When NaCa4B3O9 [#5] is calculated with r2SCAN, the ρ is 3.02 g/cm³ and the cohesive energy of the solid is 6.14 eV atom⁻¹. Experiment gives NaCa4B3O9 (Ama2) a density of 3.056 g/cm³ (polycrystal, X-ray density, powder X-ray diffraction).